Simulation summary

[r2SCAN with HSE06 band edges] RhSi on ZnTe(110) (remark: this method failed a lab check: a barrier's change between two contacts on one III–V crystal; this method failed a lab check: a barrier's change between two nitrides or other such compounds on Si or Ge): n-type Schottky barrier height = 1.14 eV, p-type Schottky barrier height = 0.81 eV
[r2SCAN+rVV10 with HSE06 band edges] Os(0001) on LaOCl(001) (matlockite structure): n-type Schottky barrier height = 1.91 eV
[r2SCAN+rVV10 with HSE06 band edges] P4/mmm FeNi(100) on Aea2 Si2CN4(100) (remark: this method failed a lab check: a barrier's change between two metals on one substrate): n-type Schottky barrier height = 3.31 eV, p-type Schottky barrier height = 2.46 eV
[r2SCAN with HSE06 band edges] InAlP2(110)–Ir interface (remark: this method failed a lab check: a barrier's change between two contacts on one III–V crystal; this method failed a lab check: a barrier's change between two nitrides or other such compounds on Si or Ge): n-type Schottky barrier height = 1.16 eV, p-type Schottky barrier height = 1.07 eV